epsilon-dititanium nitride(110) surface by r²SCAN -> work function 3.6 eV
Pd6AuSb2 in #12 by r²SCAN -> interband ε2 (0.5 eV) 77, interband ε2 (0.75 eV) 45, interband ε2 (1 eV) 30, interband ε2 (1.25 eV) 24, interband ε2 (1.5 eV) 19, interband ε2 (2 eV) 14
Ir4Si5 in #11 by r2SCAN + spin-orbit coupling (remark: The undoped crystal's own electrons and holes change the coefficient by 10 μV/K or more up to 10²¹ per cm³ at 300 K, up to 10²¹ at 600 K and up to 10²¹ at 900 K, and the second set's often at heavier doping and lower temperature too. Those values, of which some even have their sign reversed, hang on the overlap, and on giving electrons and holes the same relaxation time. HSE06 gives these bands no gap) -> undoped Seebeck coefficient (third, 300 K) -5 μV/K, undoped Seebeck coefficient (third, 600 K) -12 μV/K, undoped Seebeck coefficient (third, 900 K) -19 μV/K
BaPt3Ge2 in #12 by r²SCAN -> mean Bader basin volume (Ba) 25.3 Å³, mean Bader basin volume (Pt) 21.4 Å³, mean Bader basin volume (Ge) 16.0 Å³
Cu2HgGeS3Se(010) surface in #8, film thickness 11.7 Å by HSE -> calculated smallest direct gap 1.628 eV
CsAu3Se2 in P-3m1 by r2SCAN+rVV10 -> bulk modulus 19 GPa
Ag(111)/BaO-terminated BaZrO3(001) interface by r2SCAN+rVV10 (remark: this method failed a lab check: a work of adhesion's change between two substrates) -> work of separation 0.590 J/m², work of adhesion (at most twice the metal's surface energy) 0.586 J/m², contact angle 122 degrees
LiCa2IrO6 in #14 by r²SCAN -> cohesive energy with spin-orbit coupling 4.94 eV/atom
CaCoRuC2 in #119 by r²SCAN -> permittivity at 633 nm (ε1) 3.6, permittivity at 633 nm (ε2) 13
Hg0.5Cd0.5Se/AlSb on InAs(110) by HSE06 + spin-orbit coupling -> hole barrier from the first layer into the second -0.767 eV, calculated first layer's gap 0.513 eV, calculated second layer's gap 1.362 eV
YMn2Co in #62 by r²SCAN -> formation energy -0.1 eV per atom
C12H11N3O3 in P-1 by r2SCAN+rVV10 -> formation energy -0.1 eV per atom
Sc3AsS2Se4 in #8, +1.5% strain applied along the [010] axis by r2SCAN+D3(BJ) -> lowest optical phonon at the zone centre (negative if imaginary) 62.55 cm⁻¹
GdNiGe in #62 by r²SCAN -> elastic constant (C11) 159 GPa, elastic constant (C12) 56.1 GPa, elastic constant (C13) 68.8 GPa, elastic constant (C22) 203 GPa, elastic constant (C23) 90.2 GPa, elastic constant (C33) 161 GPa
InCrUO6 in #163 by r2SCAN+U -> formation energy -2.6 eV per atom
RbAuSe in #63, Ba atom occupying a Rb lattice site by r2SCAN+rVV10 with HSE06 band edges -> unpaired electrons (charge +1) 0.00, unpaired electrons (charge 0) 1, unpaired electrons (charge -1) 0.00